First-principles data

Q: What does GGA-PBEsol give for tetragonal PtTi8 [I4/mmm]?
A: The volume of the conventional unit cell is 287.8 Å³ and the number of atoms in the cell is 18.

Q: What does GGA-PBE give for cubic PtVSi [F-43m]?
A: The unit cell volume is 197.8 Å³ and the number of atoms in the cell is 12.